First-principles data

## zeta-FeZn<sub>13</sub>
DFT-PBEsol results
cell volume V: 386.1 Å³
number of atoms in the cell: 28

## TaWMo (Fmm2)
PET-OMat-S (machine-learned potential) results
cell volume V: 199.7 Å³
number of atoms in the cell: 12
volume per atom: 16.64 Å³

## tetragonal InGaY<sub>2</sub>N<sub>4</sub> (P-42m)
SevenNet-l3i5+D3(BJ) (machine-learned potential) results
cell volume V (8 atoms): 125.8 Å³

## trigonal Pt<sub>4</sub>Se<sub>7</sub>Te (P3m1)
rVV10 results
cell volume V: 267.6 Å³
number of atoms in the cell: 12

## tetragonal NiSe (P4<sub>2</sub>/mmc)
PET-OMat-S (machine-learned potential) results
cell volume V (4 atoms): 75.20 Å³

## B27-TiB
SevenNet-l3i5 (machine-learned potential) results
cell volume V (8 atoms): 85.20 Å³

## orthorhombic Ba<sub>5</sub>In<sub>4</sub>Te<sub>4</sub>S<sub>7</sub> (Imm2)
HSE06+D3 results
cell volume V (40 atoms): 1208 Å³
volume per atom: 30.19 Å³

## cubic V<sub>6</sub>GeP (Pm-3)
DFT-r2SCAN results
cell volume V (Z = 1): 101.8 Å³

## L21 Cu<sub>2</sub>NiSn
revPBE results
cell volume V (16 atoms): 229.8 Å³

## rhombohedral ZnSnCTe (R3m)
PET-MAD-S 1.6 (machine-learned potential) results
cell volume V (hexagonal axes): 268.6 Å³
number of formula units Z: 3

## Ga4Al4PNSb6 (I-42m)
PET-OMAD-S (machine-learned potential) results
cell volume V (Z = 2): 793.4 Å³
volume per atom: 24.79 Å³

## monoclinic CuCdGaS<sub>3</sub> (Cm)
DFT (LDA) results
cell volume V (12 atoms): 238.9 Å³

## tetragonal BaCa<sub>3</sub>S<sub>4</sub> (P4/mmm)
SevenNet-l3i5 (machine-learned potential) results
cell volume V: 211.1 Å³
number of formula units Z: 1

## rhombohedral Rb<sub>3</sub>Pt<sub>2</sub>O<sub>6</sub> (R-3)
DFT-r2SCAN results
cell volume V (hexagonal axes): 1199 Å³
number of formula units Z: 6

## wurtzite GaAs (P6<sub>3</sub>mc)
DFT-r2SCAN results
cell volume V (4 atoms): 90.99 Å³
volume per atom: 22.75 Å³

## Sr2Ir2AlSi (P4mm)
DFT-HSE06 results
cell volume V: 142.6 Å³
number of formula units Z: 1

## orthorhombic FeVTe<sub>2</sub> (Pmna)
r2SCAN+rVV10 results
cell volume V (Z = 4): 379.5 Å³
volume per atom: 23.72 Å³

## orthorhombic TaMoN<sub>2</sub> (Pmm2)
DFT-r2SCAN results
cell volume V: 41.92 Å³
number of formula units Z: 1

## orthorhombic TaNb<sub>2</sub>Hg<sub>6</sub>In<sub>3</sub> (Cmmm)
BEEF-vdW results
cell volume V (24 atoms): 593.8 Å³

## tetragonal Ba<sub>2</sub>Al<sub>2</sub>O<sub>5</sub> (P4/mmm)
DFT-r2SCAN results
cell volume V (Z = 1): 119.8 Å³

## rhombohedral SnTe<sub>2</sub> (R-3m)
r2SCAN+D3(BJ) results
cell volume V (hexagonal axes, Z = 9): 855.0 Å³
volume per atom: 31.67 Å³

## C15 TaCr<sub>2</sub>
DFT (LDA) results
cell volume V (24 atoms): 314.4 Å³

## BaLaThCu3Sb4 (Cc)
r2SCAN+rVV10 results
cell volume V (40 atoms): 978.4 Å³
volume per atom: 24.46 Å³

## post-perovskite CaIrO<sub>3</sub>
DFT (LDA) results
cell volume V: 215.6 Å³
number of atoms in the cell: 20

## orthorhombic V<sub>12</sub>PdGe<sub>3</sub> (Pmmm)
DFT-r2SCAN results
cell volume V: 214.2 Å³
number of atoms in the cell: 16
volume per atom: 13.39 Å³

## orthorhombic Ba<sub>4</sub>In<sub>2</sub>AlGaO<sub>10</sub> (Imm2)
DFT-PBEsol results
cell volume V: 550.6 Å³
number of formula units Z: 2

## monoclinic C<sub>5</sub>H<sub>8</sub>N<sub>10</sub> (P2<sub>1</sub>)
r2SCAN+rVV10 results
cell volume V: 451.3 Å³
number of atoms in the cell: 46

## orthorhombic Mg<sub>2</sub>ZnS<sub>2</sub>Te (Cmc2<sub>1</sub>)
DFT-PBEsol results
cell volume V (Z = 4): 584.1 Å³

## PbZnSSe (Pmm2)
WC results
cell volume V: 101.1 Å³
number of formula units Z: 1

## rhombohedral La<sub>2</sub>AlPt<sub>3</sub> (R-3m)
DFT-PBEsol results
cell volume V (hexagonal axes, Z = 3): 350.5 Å³
volume per atom: 19.47 Å³

## Tm3Pt5 (Cmcm)
DFT-r2SCAN results
cell volume V (32 atoms): 602.2 Å³

## cubic CaSc<sub>2</sub>O<sub>4</sub> (Fd-3m)
MACE-MPA-0+D3(BJ) (machine-learned potential) results
cell volume V: 748.0 Å³
number of formula units Z: 8